{"compound": "Na2AgGdBr6", "space_group": "R-3", "method": "r²SCAN+rVV10", "unit cell volume (hexagonal axes, Z = 3) [Å³]": 877.5, "volume per atom [Å³]": 29.25}
{"compound": "Ti5Fe7", "space_group": "#164", "method": "r²SCAN", "unit cell volume [Å³]": 163.7, "number of formula units Z": 1}